First-principles data

## Mg3Ti2O7 in Cmc2_1
DFT (r2SCAN) results
mean on site force constant (Mg): 153 N/m
mean on site force constant (Ti): 357 N/m
mean on site force constant (O): 210 N/m

## SrSnO3 in Cmcm, tin vacancy defect
r²SCAN with HSE06 band edges results
emission width at 300 K (electron capture at charge 0): 0.70 eV

## NaAlS2 in R3m, on the lattice of AgAlS2
r²SCAN50 results
theoretical band gap: 6.00 eV

## Fr2TlYCl6 in Fm-3m
r²SCAN+rVV10 results
volume: 35.7 Å³/atom

## delafossite PtCoO2(0001) on tetragonal SnO2(101)
r²SCAN+rVV10 results
shortest distance across: 1.98 Å
interface dipole: -1.81 eV

## Y3SbP2 in P-3m1
DFT (r2SCAN) results
states at the Fermi level: 0.16 per eV per atom

## AuIn2Te in R-3m
r²SCAN+rVV10 results
colour CIELAB (L*): 84
colour CIELAB (a*): 2
colour CIELAB (b*): 0.00
colour CIELAB (C*): 2

## CuAuGa2Te4 in I-42m
r²SCAN+rVV10 results
sunlight absorbed by an opaque piece: 66 %
daylight through a 10 nm film: 50 %
width of hyperbolic range: 0.00 eV
mean interband ε2 from 800 to 2500 nm: 5.7